Within r²SCAN with HSE06 band edges, V_Si in orthorhombic ordered MgGe0.5Si0.5N2 (Pmn21, #31) (remark: further charges may be stable) is found to have a transition level above valence band (+4/+3) of 0.04 eV, a transition level below conduction band (+4/+3) of 3.92 eV, a transition level above valence band (+3/+2) of 0.32 eV, a transition level below conduction band (+3/+2) of 3.65 eV, a transition level above valence band (+2/+1) of 1.19 eV and a transition level below conduction band (+2/+1) of 2.78 eV.
Within DFT (r2SCAN), cubic ZnRh2Se4 (zinc rhodium selenide) (Fd-3m, #227) is found to have a rms displacement along one axis at 298 K (Zn) of 0.096 Å, a rms displacement along one axis at 298 K (Rh) of 0.068 Å and a rms displacement along one axis at 298 K (Se) of 0.076 Å.